YFe<sub>10</sub>Si<sub>2</sub> (yttrium iron silicide) (C2/m) by DFT (r2SCAN) => total magnetic moment per atom 1.9 μB/atom [expt.: YFe10Si2 (ThMn12 type, I4/mmm): saturation moment per atom 1.004 μB (293 K)]
MnGeB<sub>2</sub>O<sub>6</sub> (R-3) by r2SCAN+U => total magnetic moment per atom 0.0 μB/atom
Hf<sub>3</sub>P (hafnium phosphide) (I-4) by DFT (r2SCAN) => total magnetic moment per atom 0.0 μB/atom
TiVAl<sub>4</sub>B<sub>12</sub> (titanium vanadium aluminum boride) (P6/mmm) by DFT (r2SCAN) => total magnetic moment per atom 0.0 μB/atom